Computed values

compound  symmetry  functional  conventional cell volume [Å³]  number of atoms in the cell
monoclinic rubidium molybdenum chloride (RbMoCl6)  Cm, No. 8  r²SCAN+U+rVV10  465.8  16